Compound; Space group; Functional; Density of states at the Fermi level [per eV per atom]
Ga4Ir3RhCa2; #115; r2SCAN; 0.33
Ba2NiPtO6; Fm-3m; r2SCAN+U; 0.37
CuIr2Rh3; #123; r2SCAN; 1.03
BiScOsO6; P-31c; r2SCAN; 0.39
PtPdNiHf; #47; r2SCAN; 0.11
La6Sb2As3Te; #12; r2SCAN+rVV10; 0.22
Ba2RhPd3Bi4; P-4m2; r2SCAN+rVV10; 0.59
Ga6Ni4Ca; #187; r2SCAN; 0.34
YbP5; #11; r2SCAN; 0.72
Cs2CeThSe4; P2/m; r2SCAN+rVV10; 0.72
BiAu2BaAs; #11; r2SCAN+rVV10; 0.25
MgCo2In5; P42/m; r2SCAN; 0.12
InNiCoTi; #216; r2SCAN; 0.26
IrSr2O4; #139; r2SCAN; 0.30
Zn4Pt5Hf; #123; r2SCAN; 0.39
Pt5GaSi; P4/mmm; r2SCAN; 0.45
Ga2CuTi2; #127; r2SCAN; 0.43
YZnAl; P63/mmc; r2SCAN; 0.57
YFeSb2; P4/nmm; r2SCAN; 0.35
Ru4TiSc3; #166; r2SCAN; 0.66
PuUK2Te4; #10; r2SCAN+rVV10; 0.27
Pt3Ca; #166; r2SCAN; 0.52
InZnZr; #65; r2SCAN; 0.41
VNi2P2; P-3m1; r2SCAN; 0.73